Computed values

According to HSE06 + SOC, free holes in AsPdY (Pnma) has a Seebeck coefficient (1e+18 cm⁻³ doping, 600 K) of -3 μV/K, a Seebeck coefficient (1e+19 cm⁻³ doping, 600 K) of 21 μV/K and a Seebeck coefficient (1e+20 cm⁻³ doping, 600 K) of 67 μV/K.
According to r²SCAN + SOC, mobile electrons in ZnTa$_{2}$O$_{6}$ (zinc tantalate) (Pbcn) has a Seebeck coefficient (1e+18 cm⁻³ doping, 600 K) of -696 μV/K, a Seebeck coefficient (1e+19 cm⁻³ doping, 600 K) of -498 μV/K, a Seebeck coefficient (1e+20 cm⁻³ doping, 600 K) of -301 μV/K and a Seebeck coefficient (1e+21 cm⁻³ doping, 600 K) of -123 μV/K.
At the HSE06 + SOC level, free holes in FP$_{5}$Sr$_{8}$ (I$\bar{4}$) shows a Seebeck coefficient (1e+18 cm⁻³ doping, 600 K) of 631 μV/K, a Seebeck coefficient (1e+19 cm⁻³ doping, 600 K) of 433 μV/K, a Seebeck coefficient (1e+20 cm⁻³ doping, 600 K) of 241 μV/K and a Seebeck coefficient (1e+21 cm⁻³ doping, 600 K) of 79 μV/K.
According to r²SCAN + SOC, free holes in Ca$_{2}$SrTe$_{3}$ (P$\bar{3}$m1) has a Seebeck coefficient (1e+18 cm⁻³ doping, 600 K) of 544 μV/K, a Seebeck coefficient (1e+19 cm⁻³ doping, 600 K) of 348 μV/K and a Seebeck coefficient (1e+20 cm⁻³ doping, 600 K) of 165 μV/K.
According to r²SCAN + SOC, electrons in TlIO3 (R3m) has a Seebeck coefficient (1e+18 cm⁻³ doping, 600 K) of -504 μV/K, a Seebeck coefficient (1e+19 cm⁻³ doping, 600 K) of -308 μV/K and a Seebeck coefficient (1e+20 cm⁻³ doping, 600 K) of -133 μV/K.
At the HSE06 + SOC level, mobile electrons in AlF$_{9}$Y$_{2}$ (P$\bar{3}$m1) shows a Seebeck coefficient (1e+18 cm⁻³ doping, 600 K) of -526 μV/K, a Seebeck coefficient (1e+19 cm⁻³ doping, 600 K) of -330 μV/K and a Seebeck coefficient (1e+20 cm⁻³ doping, 600 K) of -150 μV/K.
At the HSE06 + SOC level, mobile electrons in CuNaSe (P4/nmm) shows a Seebeck coefficient (1e+18 cm⁻³ doping, 600 K) of -342 μV/K, a Seebeck coefficient (1e+19 cm⁻³ doping, 600 K) of -160 μV/K and a Seebeck coefficient (1e+20 cm⁻³ doping, 600 K) of -50 μV/K.
According to HSE06 + SOC, electrons in Li4SnS4 (Pnma) has a Seebeck coefficient (1e+18 cm⁻³ doping, 600 K) of -678 μV/K, a Seebeck coefficient (1e+19 cm⁻³ doping, 600 K) of -480 μV/K, a Seebeck coefficient (1e+20 cm⁻³ doping, 600 K) of -284 μV/K and a Seebeck coefficient (1e+21 cm⁻³ doping, 600 K) of -93 μV/K.
According to r²SCAN + SOC, mobile electrons in Nb$_{2}$NiS$_{4}$Se$_{2}$ (C2/m) (remark: The undoped crystal's own electrons and holes change the coefficient by 10 μV/K or more up to 10²¹ per cm³ at 300 K, up to 10²¹ at 600 K and up to 10²¹ at 900 K, and the second set's often at heavier doping and lower temperature too. Those values hang on the overlap, and on giving electrons and holes the same relaxation time. r2SCAN can close a real gap. HSE06 gives these bands no gap) has a Seebeck coefficient (1e+18 cm⁻³ doping, 600 K) of -12 μV/K, a Seebeck coefficient (1e+19 cm⁻³ doping, 600 K) of -12 μV/K, a Seebeck coefficient (1e+20 cm⁻³ doping, 600 K) of -11 μV/K and a Seebeck coefficient (1e+21 cm⁻³ doping, 600 K) of -2 μV/K.
At the r²SCAN + SOC level, free holes in B$_{6}$BrCs$_{3}$H$_{12}$S$_{4}$ (P6$_{3}$mc) (remark: The holes are so heavy that they may hop rather than move in bands, which the calculation assumes) shows a Seebeck coefficient (1e+18 cm⁻³ doping, 600 K) of 747 μV/K, a Seebeck coefficient (1e+19 cm⁻³ doping, 600 K) of 548 μV/K, a Seebeck coefficient (1e+20 cm⁻³ doping, 600 K) of 350 μV/K and a Seebeck coefficient (1e+21 cm⁻³ doping, 600 K) of 155 μV/K.
At the r²SCAN + SOC level, free holes in α-zirconium diiodide (remark: The undoped crystal's own electrons and holes change the coefficient by 10 μV/K or more up to 10¹⁸ per cm³ at 300 K, up to 10²⁰ at 600 K and up to 10²⁰ at 900 K, and the second set's often at heavier doping and lower temperature too. Those values, of which some even have their sign reversed, hang on the gap, and on giving electrons and holes the same relaxation time. r2SCAN usually makes a gap too narrow) shows a Seebeck coefficient (1e+18 cm⁻³ doping, 600 K) of -24 μV/K, a Seebeck coefficient (1e+19 cm⁻³ doping, 600 K) of 72 μV/K, a Seebeck coefficient (1e+20 cm⁻³ doping, 600 K) of 215 μV/K and a Seebeck coefficient (1e+21 cm⁻³ doping, 600 K) of 92 μV/K.
According to HSE06 + SOC, mobile electrons in PdSb$_{2}$ (palladium diantimonide) (Pa$\bar{3}$) has a Seebeck coefficient (1e+18 cm⁻³ doping, 600 K) of 30 μV/K, a Seebeck coefficient (1e+19 cm⁻³ doping, 600 K) of 30 μV/K, a Seebeck coefficient (1e+20 cm⁻³ doping, 600 K) of 30 μV/K and a Seebeck coefficient (1e+21 cm⁻³ doping, 600 K) of 9 μV/K.
According to HSE06 + SOC, mobile electrons in Ca$_{3}$MoO$_{6}$ (R$\bar{3}$) has a Seebeck coefficient (1e+18 cm⁻³ doping, 600 K) of -752 μV/K, a Seebeck coefficient (1e+19 cm⁻³ doping, 600 K) of -554 μV/K, a Seebeck coefficient (1e+20 cm⁻³ doping, 600 K) of -356 μV/K and a Seebeck coefficient (1e+21 cm⁻³ doping, 600 K) of -161 μV/K.
According to HSE06 + SOC, electrons in SrMg2WN4 (Pmn21) has a Seebeck coefficient (1e+18 cm⁻³ doping, 600 K) of -569 μV/K, a Seebeck coefficient (1e+19 cm⁻³ doping, 600 K) of -372 μV/K, a Seebeck coefficient (1e+20 cm⁻³ doping, 600 K) of -183 μV/K and a Seebeck coefficient (1e+21 cm⁻³ doping, 600 K) of -46 μV/K.
According to r²SCAN + SOC, free holes in K$_{2}$Zn(H$_{2}$P$_{2}$O$_{7}$)$_{2}$·2H$_{2}$O (P$\bar{1}$) (remark: The holes are so heavy that they may hop rather than move in bands, which the calculation assumes) has a Seebeck coefficient (1e+18 cm⁻³ doping, 600 K) of 767 μV/K, a Seebeck coefficient (1e+19 cm⁻³ doping, 600 K) of 569 μV/K, a Seebeck coefficient (1e+20 cm⁻³ doping, 600 K) of 370 μV/K and a Seebeck coefficient (1e+21 cm⁻³ doping, 600 K) of 171 μV/K.
At the r²SCAN + SOC level, mobile electrons in BaCu$_{2}$S$_{3}$SeSn (P1) shows a Seebeck coefficient (1e+18 cm⁻³ doping, 600 K) of -442 μV/K, a Seebeck coefficient (1e+19 cm⁻³ doping, 600 K) of -250 μV/K, a Seebeck coefficient (1e+20 cm⁻³ doping, 600 K) of -100 μV/K and a Seebeck coefficient (1e+21 cm⁻³ doping, 600 K) of -49 μV/K.
At the HSE06 + SOC level, holes in BaGe6N8 (Imm2) shows a Seebeck coefficient (1e+18 cm⁻³ doping, 600 K) of 747 μV/K, a Seebeck coefficient (1e+19 cm⁻³ doping, 600 K) of 549 μV/K, a Seebeck coefficient (1e+20 cm⁻³ doping, 600 K) of 352 μV/K and a Seebeck coefficient (1e+21 cm⁻³ doping, 600 K) of 163 μV/K.
At the HSE06 + SOC level, mobile electrons in AlCuGeTe$_{4}$ (I$\bar{4}$) shows a Seebeck coefficient (1e+18 cm⁻³ doping, 600 K) of -461 μV/K, a Seebeck coefficient (1e+19 cm⁻³ doping, 600 K) of -278 μV/K, a Seebeck coefficient (1e+20 cm⁻³ doping, 600 K) of -118 μV/K and a Seebeck coefficient (1e+21 cm⁻³ doping, 600 K) of -64 μV/K.
According to HSE06 + SOC, holes in NaCl·2H2O (P21/c) (remark: The holes are so heavy that they may hop rather than move in bands, which the calculation assumes) has a Seebeck coefficient (1e+18 cm⁻³ doping, 600 K) of 848 μV/K, a Seebeck coefficient (1e+19 cm⁻³ doping, 600 K) of 650 μV/K, a Seebeck coefficient (1e+20 cm⁻³ doping, 600 K) of 452 μV/K and a Seebeck coefficient (1e+21 cm⁻³ doping, 600 K) of 254 μV/K.
At the r²SCAN + SOC level, free holes in FK$_{5}$La$_{4}$O$_{16}$Si$_{4}$ (I$\bar{4}$) (remark: The holes are so heavy that they may hop rather than move in bands, which the calculation assumes) shows a Seebeck coefficient (1e+18 cm⁻³ doping, 600 K) of 849 μV/K, a Seebeck coefficient (1e+19 cm⁻³ doping, 600 K) of 650 μV/K, a Seebeck coefficient (1e+20 cm⁻³ doping, 600 K) of 452 μV/K and a Seebeck coefficient (1e+21 cm⁻³ doping, 600 K) of 255 μV/K.
According to HSE06 + SOC, free holes in N$_{2}$NiSe$_{2}$ (C2/m) has a Seebeck coefficient (1e+19 cm⁻³ doping, 600 K) of 108 μV/K, a Seebeck coefficient (1e+20 cm⁻³ doping, 600 K) of 131 μV/K and a Seebeck coefficient (1e+21 cm⁻³ doping, 600 K) of 32 μV/K.
At the r²SCAN + SOC level, mobile electrons in cubic perovskite rubidium cadmium fluoride shows a Seebeck coefficient (1e+18 cm⁻³ doping, 600 K) of -480 μV/K, a Seebeck coefficient (1e+19 cm⁻³ doping, 600 K) of -285 μV/K and a Seebeck coefficient (1e+20 cm⁻³ doping, 600 K) of -114 μV/K.
According to r²SCAN + SOC, mobile electrons in ordered ZnTe$_{0.125}$Se$_{0.875}$ (F$\bar{4}$3m) has a Seebeck coefficient (1e+18 cm⁻³ doping, 600 K) of -323 μV/K, a Seebeck coefficient (1e+19 cm⁻³ doping, 600 K) of -146 μV/K and a Seebeck coefficient (1e+20 cm⁻³ doping, 600 K) of -45 μV/K.
At the HSE06 + SOC level, electrons in CdZn3Se4 (Amm2) shows a Seebeck coefficient (1e+18 cm⁻³ doping, 600 K) of -327 μV/K, a Seebeck coefficient (1e+19 cm⁻³ doping, 600 K) of -148 μV/K and a Seebeck coefficient (1e+20 cm⁻³ doping, 600 K) of -44 μV/K.
At the HSE06 + SOC level, mobile electrons in BaGa$_{2}$Te$_{4}$ (Cccm) shows a Seebeck coefficient (1e+18 cm⁻³ doping, 600 K) of -406 μV/K, a Seebeck coefficient (1e+19 cm⁻³ doping, 600 K) of -215 μV/K and a Seebeck coefficient (1e+20 cm⁻³ doping, 600 K) of -74 μV/K.
At the HSE06 + SOC level, free holes in As$_{2}$Cu$_{9}$S$_{12}$Sb (I$\bar{4}$2m) shows a Seebeck coefficient (1e+18 cm⁻³ doping, 600 K) of 577 μV/K, a Seebeck coefficient (1e+19 cm⁻³ doping, 600 K) of 458 μV/K, a Seebeck coefficient (1e+20 cm⁻³ doping, 600 K) of 263 μV/K and a Seebeck coefficient (1e+21 cm⁻³ doping, 600 K) of 94 μV/K.
According to r²SCAN + SOC, free holes in O$_{4}$SnTi (I4$_{1}$md) has a Seebeck coefficient (1e+18 cm⁻³ doping, 600 K) of 657 μV/K, a Seebeck coefficient (1e+19 cm⁻³ doping, 600 K) of 459 μV/K, a Seebeck coefficient (1e+20 cm⁻³ doping, 600 K) of 265 μV/K and a Seebeck coefficient (1e+21 cm⁻³ doping, 600 K) of 100 μV/K.
At the r²SCAN + SOC level, free holes in GeO$_{5}$Sc$_{2}$ (C2/c) (remark: The holes are so heavy that they may hop rather than move in bands, which the calculation assumes) shows a Seebeck coefficient (1e+18 cm⁻³ doping, 600 K) of 774 μV/K, a Seebeck coefficient (1e+19 cm⁻³ doping, 600 K) of 575 μV/K, a Seebeck coefficient (1e+20 cm⁻³ doping, 600 K) of 377 μV/K and a Seebeck coefficient (1e+21 cm⁻³ doping, 600 K) of 176 μV/K.
At the r²SCAN + SOC level, mobile electrons in SiS (silicon monosulfide) (Cmc2$_{1}$) (remark: The undoped crystal's own electrons and holes change the coefficient by 10 μV/K or more up to 10¹⁹ per cm³ at 600 K and up to 10¹⁹ at 900 K, and the second set's often at heavier doping and lower temperature too. Those values hang on the gap, and on giving electrons and holes the same relaxation time. r2SCAN usually makes a gap too narrow. HSE06 gives these bands a gap of 0.83 eV) shows a Seebeck coefficient (1e+18 cm⁻³ doping, 600 K) of -198 μV/K, a Seebeck coefficient (1e+19 cm⁻³ doping, 600 K) of -313 μV/K and a Seebeck coefficient (1e+20 cm⁻³ doping, 600 K) of -150 μV/K.
According to r²SCAN + SOC, mobile electrons in tetragonal yttrium niobate (I4$_{1}$/a) has a Seebeck coefficient (1e+18 cm⁻³ doping, 600 K) of -798 μV/K, a Seebeck coefficient (1e+19 cm⁻³ doping, 600 K) of -600 μV/K, a Seebeck coefficient (1e+20 cm⁻³ doping, 600 K) of -402 μV/K and a Seebeck coefficient (1e+21 cm⁻³ doping, 600 K) of -205 μV/K.
According to HSE06 + SOC, free holes in AsBePSn (I2$_{1}$2$_{1}$2$_{1}$) has a Seebeck coefficient (1e+18 cm⁻³ doping, 600 K) of 509 μV/K, a Seebeck coefficient (1e+19 cm⁻³ doping, 600 K) of 321 μV/K, a Seebeck coefficient (1e+20 cm⁻³ doping, 600 K) of 171 μV/K and a Seebeck coefficient (1e+21 cm⁻³ doping, 600 K) of 70 μV/K.
At the r²SCAN + SOC level, electron transport in CaBaAs2O7 (P-1) shows a Seebeck coefficient (1e+18 cm⁻³ doping, 600 K) of -496 μV/K, a Seebeck coefficient (1e+19 cm⁻³ doping, 600 K) of -301 μV/K and a Seebeck coefficient (1e+20 cm⁻³ doping, 600 K) of -127 μV/K.